Crystal; Space group; Theory; Remark; Net magnetic moment [μB per formula unit]
kalicinite (potassium bicarbonate); -; r2SCAN+rVV10; -; 0.00
cesium hydrogen monofluorophosphate (CsHPO3F); #2; DFT-r2SCAN; -; 0.00
Ni6Mn3Se4S4; #160; DFT-PBE; -; 0.00
MgCdMn2O4; Pm; DFT-PBE; another spin order may be lower; 9.92
CsMg(BF4)3; #148; DFT-r2SCAN; -; 0.00
CaGa2As2; #166; DFT-r2SCAN; -; 0.00
K2MgPd2; P-1; DFT-r2SCAN; -; 0.00
ScGeTe3; #148; DFT-r2SCAN; -; 0.00
FeTiO3; Immm; r2SCAN+U; -; 2.0
Hf2Co17; #166; DFT-r2SCAN; -; 27.58
Ga2CrS4; #12; r2SCAN+rVV10; -; 0.00
AgHgAuS2; #15; DFT-r2SCAN; -; 0.00